DFT results

SevenNet-0+D3(BJ) (machine-learned potential) run on oxammite (C2H10N2O5), ε_biax = +0.8% in the (100) plane finished: E_strained − E_unstrained = 0.194 meV/atom, mean biaxial stress (tension positive) = 0.469 GPa
BLYP run on Zr2TiCu2In3 (Amm2, #38) finished: magnetization M = 0.05 μ_B/atom
r²SCAN run on ThRh4B4 (P42/nmc) finished: per-atom electron population of the occupied B(2p) states = 2.4, boron 2p band centre (filled states only, Fermi level at zero) = -4.58 eV
r²SCAN run on Zr4FePt (P4/mcc, #124) finished: ρ = 8.63 g/cc
r2SCAN with spin–orbit coupling run on Fe2Pd9Au (P4/mmm, #123) finished: magnetic anisotropy constant K = -0.38 MJ/m³, magnetic anisotropy energy (MAE) = -0.21 meV per magnetic atom, magnetic polarization J (spin only) = 0.64 T
r²SCAN run on ordered NiGa0.2Al0.8 (P4/mmm, #123) finished: G-modulus = 77.6 GPa, Young modulus = 203 GPa, lateral contraction ratio ν = 0.31, ρ = 6.65 g/cc, incompressibility K = 178 GPa, universal anisotropy index A^U = 2.1
r²SCAN run on FeCoTaCr amorphous alloy (atomic ratio Fe:Co:Ta:Cr = 57:21:12:10) (remark: a learned potential made the glass) finished: harmonic vibrational heat capacity per unit mass at 100 K = 0.201 J/g·K, harmonic vibrational heat capacity per unit mass at 150 K = 0.265 J/g·K, harmonic vibrational heat capacity per unit mass at 200 K = 0.297 J/g·K, harmonic vibrational heat capacity per unit mass at 250 K = 0.314 J/g·K, harmonic vibrational heat capacity per unit mass at 300 K = 0.324 J/g·K, harmonic vibrational heat capacity per unit mass at 400 K = 0.335 J/g·K
r2SCAN+rVV10 run on defect chalcopyrite ZnGa2Te4 (I-4) finished: ρ = 5.64 g/cc, signed distance to the hull of all other phases (positive above) = -17 meV/atom, crystal binding energy relative to isolated atoms = 2.98 eV atom⁻¹ [measured: density = 5.67 g/cm³ (defect chalcopyrite, structure type marked uncertain)]
r2SCAN+rVV10 run on P63/mmc NiAs(10-10) on Fd-3m Ge(111) finished: shortest nearest-neighbor distance across the interface = 2.41 Å, interfacial dipole = 0.36 eV
r2SCAN+U+rVV10 shifted to the HSE06 gap run on Tl3Mn2Cl2F5 (I4/mmm, #139) finished: static index of refraction (electronic only) = 1.95, high-frequency relative permittivity = 3.80, index of refraction at 589 nm = 2.00, Δn (long-wavelength limit) = 0.040, Δn at 589 nm = 0.049, Abbe value = 24
r2SCAN with HSE06 band edges run on NaZnP (P4/nmm, #129), Zn-on-Na antisite (remark: further charges may be stable) finished: emission linewidth at 300 K for hole capture by the -1 charge state = 0.30 eV
r²SCAN run on NaBa4Ga2B8O18Br3 (P42nm, #102) finished: CBM effective mass = 0.54 m₀
r2SCAN+rVV10 run on Hg2InBr (Cmcm, #63) finished: G-modulus = 5 GPa, Young modulus = 15 GPa
r²SCAN run on TiMnRhGe (F-43m) finished: formation energy = -0.54 eV atom⁻¹
r2SCAN+rVV10 run on Fd-3m C(110) on Fm-3m HfO2(110) finished: shortest nearest-neighbor distance across the interface = 1.48 Å
PBEsol run on V3Ir3Ge2Si (P-62m) finished: volume = 14.2 A^3/atom
B3LYP run on yttrium gallium garnet (YGG) finished: high-frequency relative permittivity = 3.66 [measured: electronic permittivity = 3.72 (garnet)]
rev-vdW-DF2 run on carbon dioxide (CO2) (Pa-3, #205) (remark: doubtful) finished: directionally averaged hole effective mass (harmonic mean) = 4.569 m₀
r²SCAN run on Sr2AgHgBi2 (P3m1, #156), 2/2 superlattice finished: formation energy = -0.67 eV atom⁻¹
r2SCAN+D3(BJ)-ATM run on Cd2ZrO4 (Pbam, #55) finished: volume = 12.9 A^3/atom
r²SCAN run on YPt2Zn (R-3m, #166) finished: optical dielectric constant (real part, 633 nm) = -5.6, ε″(633 nm) = 14
r²SCAN run on SrTlAlSe4 (P4/nbm, #125) finished: CBM effective mass = 0.19 m₀
HSE06 run on BeSnF4 (P21/m, #11) finished: computed bandgap energy = 5.64 eV
r²SCAN run on LaAg4Zn2 (I4/mmm, #139) finished: smallest zinc–zinc separation d_min = 2.68 Å, smallest silver–silver separation d_min = 2.76 Å, minimum La–Ag interatomic distance = 3.04 Å
r2SCAN+rVV10 shifted to the HSE06 gap run on C8H20Cl4MoO2 (P21/c) finished: b-axis refractive index at 589 nm = 1.74, refractive index (589 nm, 49° from c) = 1.75, n(589 nm) at 19° from the a axis = 1.79
r²SCAN run on Hf2Ti2C3 (C2/m, #12) finished: minimum Ti–C interatomic distance = 2.12 Å, minimum Hf–C interatomic distance = 2.26 Å
r²SCAN run on ordered MgIn0.5Ga0.5 (P4/mmm, #123) finished: interband part of Im ε(ω) at a photon energy of 3 eV = 10, interband part of Im ε(ω) at a photon energy of 5 eV = 1.6
r2SCAN+rVV10 run on KAlBr6 (P1, #1) finished: convex hull distance ΔE_hull = 31 meV/atom, crystal binding energy relative to isolated atoms = 2.84 eV atom⁻¹, ρ = 3.38 g/cc
r2SCAN with HSE06 band edges run on ZnP2S6 (C2/c, #15), substitutional Al impurity at the Zn site, at the allowed chemical potentials that minimize its formation energy finished: defect formation energy at the valence band maximum (q = +1) = -0.63 eV, defect formation energy at the valence band maximum (q = 0) = 1.25 eV, defect formation energy at the valence band maximum (q = -1) = 2.91 eV
r2SCAN+U run on strontium cobalt tungstate (Sr2CoWO6) (C2/m, #12) finished: antiferromagnetic-to-paramagnetic transition temperature = 26 K, magnetic ordering temperature in the mean-field approximation = 34 K, Weiss temperature = -35 K, bandwidth of spin-wave excitations = 5.9 meV, maximum magnon velocity = 4.2 km s⁻¹ [measured: Sr(Co0.5W0.5)O3 (alloy, perovskite, I4/m): Néel temperature = 22 K]
OFR2 run on Y2CuZn4Ga3 (P-4m2) finished: mean density of states in a window of roughly ±0.2 eV centred on EF = 0.330 states/eV per atom
r²SCAN run on NaLiPbGeCl6 (R3, #146) finished: computed bandgap energy = 4.11 eV